First-principles data

Task: estimate the DD-r2SCANH result for Cu2ZnSiS2Se2 (Fmm2).
Answer: theoretical lowest direct bandgap 2.116 eV

Q: What does SevenNet-0 (machine-learned potential) give for VNi5 (F-43m) (on the lattice of ZrNi5)?
A: The softest optical mode frequency at q = 0 (negative if unstable) is -69.16 1/cm.